First-principles data

## Y2MgF8 in C2/m, electrons as charge carriers
HSE06 with spin–orbit coupling results
thermopower at 900 K for a doping level of 1e+18 cm⁻³: -601 uV/K
thermopower at 900 K for a doping level of 1e+19 cm⁻³: -404 uV/K
thermopower at 900 K for a doping level of 1e+20 cm⁻³: -220 uV/K
thermopower at 900 K for a doping level of 1e+21 cm⁻³: -108 uV/K

## ordered Mg0.5Hg0.5Se in Pmn21, hole-type charge carriers
r2SCAN with spin–orbit coupling results
remark: The undoped crystal's own electrons and holes change the coefficient by 10 μV/K or more up to 10¹⁸ per cm³ at 900 K, and the second set's often at heavier doping and lower temperature too. Those values hang on the gap, and on giving electrons and holes the same relaxation time. r2SCAN usually makes a gap too narrow. HSE06 gives these bands a gap of 1.28 eV
thermopower at 900 K for a doping level of 1e+18 cm⁻³: 493 uV/K
thermopower at 900 K for a doping level of 1e+19 cm⁻³: 436 uV/K
thermopower at 900 K for a doping level of 1e+20 cm⁻³: 250 uV/K
thermopower at 900 K for a doping level of 1e+21 cm⁻³: 110 uV/K